First-principles data

compound, space group, method, result
Ho3HfN4, "Pm-3m, No. 221", r²SCAN, volume of the conventional unit cell 107.5 Å³; number of atoms in the cell 8
CdI2-type HfSe2, -, vdW-DF-cx, volume of the conventional unit cell 73.08 Å³; number of formula units Z 1